DFT results

chalcopyrite CuAlTe2(110)/monoclinic TiS3(001) interface / r²SCAN+rVV10 with HSE06 band edges / valence band offset of CuAlTe2 with respect to TiS3: 0.58 eV / conduction band offset of CuAlTe2 with respect to TiS3: 1.60 eV
1L MoSe2/Ag(100) interface / r²SCAN+rVV10 / work per unit area to rigidly separate the interface: 0.789 J/m2 / interface distance d: 2.71 Å / WF of the contact: 4.36 eV
MgPt9Ga2 (P4/mmm) / r2SCAN / plasma frequency ωp: 4.54 eV / Fermi-surface rms average of vF: 4.08 ×10⁵ m/s / electrical resistivity times electron MFP: 10.6 ×10⁻¹⁶ Ω m² / lowest Drude plasma frequency: 4.08 eV / ωp,max: 4.75 eV / ρλ product along the best axis: 9.67 ×10⁻¹⁶ Ω m²
Ce2PaO6 (P-3m1, #164) / r2SCAN / theoretical band gap: 0.00 eV
InxGa1−xAs (x = 0.125)/In0.5625Ga0.4375As0.625P0.375, coherently strained to (001)-oriented GaAs / HSE06 + SOC / conduction band offset of In0.5625Ga0.4375As0.625P0.375 with respect to In0.125Ga0.875As: -0.0637 eV / valence band offset of In0.125Ga0.875As with respect to In0.5625Ga0.4375As0.625P0.375: 0.0572 eV / theoretical bandgap of In0.125Ga0.875As: 1.09 eV / theoretical bandgap of In0.5625Ga0.4375As0.625P0.375: 1.08 eV
Cu2HgSnSeS3 (Cm, #8) / r2SCAN / enthalpy of formation: -0.37 eV per atom
Ta2Ir (I4/mmm, #139), uniaxial [001] strain of -2% / r2SCAN / mean atomic volume: 16.8 Å^3/atom
InSb-I / Boltzmann transport with scattering in proportion to the density of states (r²SCAN's bands fitted to HSE06's, with spin-orbit coupling) / S (p = 10²⁰ cm⁻³, T = 300 K, τ⁻¹ ∝ DOS): 36 μV K⁻¹
MgGe2VO6 (P21/c, #14) / r²SCAN+U / second-order elastic constant C44: 57.5 GPa / second-order elastic constant C55: 65.0 GPa / second-order elastic constant C66: 61.7 GPa / second-order elastic constant C15: -5.0 GPa / second-order elastic constant C25: 6.5 GPa / second-order elastic constant C35: -13.0 GPa
Sr4Ca3Pd2 (C2/m, #12) / r2SCAN (remark: metallic, and in good metals electrons carry most of the heat) / Pugh's ratio B/G: 2.09 / vl: 3.19 km/s / speed of sound (transverse waves): 1.73 km/s / Debye sound velocity vD: 1.93 km/s / Debye temperature (ΘD): 170 K / minimum lattice thermal conductivity: 0.32 W/m·K
NiAs-type TiS, calculated at 600 K / r2SCAN (remark: metallic, and in good metals electrons carry most of the heat; by r2SCAN, their part is 14 W/(m K) at 300 K; the lattice part leaves out scattering by electrons, so may be too high) / κ_lat: 12 W/m·K / isotopically pure lattice thermal conductivity: 12 W/m·K / κ_lat (grain size 100 nm): 8.3 W/m·K / phonon thermal diffusivity Dph: 4.3 mm²/s / constant-volume heat capacity: 2.70 MJ/(m³ K) / specific-heat-weighted anharmonic phonon linewidth in percent of frequency: 1.4
NiBe16Si16As32 (P1) / HSE06 / theoretical band gap: 1.28 eV
C10H13ClN2O4S (C2/m, #12) / r²SCAN+rVV10 / electron occupation of the 2p subshell per nitrogen atom: 3.7 / N 2p-band center vs. VBM (occupied states): -4.79 eV / electron occupation of the 3p subshell per sulfur atom: 1.5 / S 3p-band center vs. VBM (occupied states): -7.81 eV / electron occupation of the 3p subshell per chlorine atom: 5.1 / Cl 3p-band center vs. VBM (occupied states): -3.27 eV
In2UBr6 (P21/c) / r²SCAN+U / electron occupation of the 4p subshell per bromine atom: 5.3 / Br 4p-band center vs. VBM (occupied states): -2.07 eV
Sr5CaMg4 (P4/mmm, #123) / r2SCAN / theoretical band gap: 0.00 eV
Sr2YMoO6 (C2/m) / r²SCAN+U / formation energy relative to the convex hull: 0.0 meV atom⁻¹ / crystal density: 5.42 g/cm^3